Simulation summary

[r2SCAN+rVV10] Li₃Pb₂NpSe₆ in C2/m: ΔE_f = -1.12 eV per atom
[PBEsol] Li2ZnSnSe4 in Pc: ΔE_f = -0.78 eV per atom